DFT results

r²SCAN predicts that orthorhombic CaZn2 (space group Imma) has a compression modulus of 50 GPa.

r2SCAN with HSE06 band edges gives interstitial La in La4Zr3O12 (space group P1) an acceptor level (-/0) above Ev of 4.75 eV, an acceptor level (-/0) below Ec of 0.72 eV, a double acceptor level (2-/-) above Ev of 4.96 eV, a double acceptor level (2-/-) below Ec of 0.51 eV, a triple acceptor level (3-/2-) above Ev of 5.10 eV and a triple acceptor level (3-/2-) below Ec of 0.37 eV.

r²SCAN predicts that tetragonal Cu9GaAl2 (space group P4/mmm) has a bare plasma frequency ωpl of 8.38 eV, a square root of the mean-square Fermi velocity of 10.7 ×10⁵ m/s, a ρ·λ of 7.72 ×10⁻¹⁶ Ω m², a lowest Drude plasma frequency of 8.33 eV, a highest plasma frequency ωp in any direction of 8.40 eV and a figure of merit ρλ along the optimal transport axis of 7.72 ×10⁻¹⁶ Ω m².

r2SCAN + spin-orbit coupling predicts that hexagonal MoS2 (space group P-6m2) has an intrinsic carrier concentration ni at T = 900 K of 5.9e+16 per cm³.

r²SCAN gives tetragonal Ba2CuAu3Ga4 (space group P-4m2) a volumetric mass density of 9.00 g cm⁻³.

mBEEF predicts that the tetragonal Mg2AgGaSe4 (100) surface (space group I-42m) (t_film = 11.9 Å) has a conduction band minimum below the vacuum level of 4.82 eV.

r²SCAN gives trigonal Cr2InCl6 (space group P-31m) a density of states within about 0.2 eV of the Fermi energy of 0.779 states/eV per atom, a spin polarization P close to the Fermi level of 100 % and a largest atomic spin magnetic moment of 3.282 Bohr magnetons.

GGA-PBEsol predicts that CaGe2O5 (space group P-1) (+3% biaxial strain in the (010) plane, other dimensions held) has an energy relative to the unstrained structure of 19.24 meV per atom and a mean in-plane stress (negative in compression) of 8.575 GPa.

r2SCAN+rVV10 shifted to the HSE06 gap gives monoclinic NaSr2NpTe4 (space group P2/m) a refractive index at 42° from [001] at a wavelength of 589 nm of 2.72, an index of refraction at 23° to the a-axis for a wavelength of 589 nm of 2.84 and a b-axis refractive index at 589 nm of 2.89.

r²SCAN predicts that trigonal Y3Ag2Ga (space group P-3m1) has a heat of formation of -0.45 eV per atom.

HSE06 + spin-orbit coupling gives hole transport in monoclinic Sr6Se5 (space group C2/m) a (PF/τ)_max (300 K) of 15 ×10¹⁰ W/(m K² s), a (PF/τ)_max (600 K) of 18 ×10¹⁰ W/(m K² s) and a (PF/τ)_max (900 K) of 17 ×10¹⁰ W/(m K² s).

GGA-PBEsol gives rhombohedral SrNiF6 (space group R-3m) a lowest optical phonon frequency at Γ (imaginary shown as negative) of -41.88 cm-1.

r2SCAN+U predicts that the tetragonal SrMnF4 (001) surface (space group I4_1/a) (2 F termination above SrMn) has an energy of filled surface states above the top of the valence band of 0.48 eV and a half the trace of the surface stress tensor (tensile positive) of 0.3 N/m.

r²SCAN gives orthorhombic ScNiSn2 (space group Cmcm) a Bader partial charge averaged over Sc sites of 1.47 e, a Bader partial charge averaged over Ni sites of -0.69 e and a Bader partial charge averaged over Sn sites of -0.39 e.

r²SCAN gives tetragonal ZrIr2Zn (space group P4/mmm) a heat of formation of -0.70 eV per atom.

r2SCANh predicts that In7Te10 (space group R32) (-0.75% biaxial strain in the (0001) plane) has a calculated bandgap energy of 1.89 eV.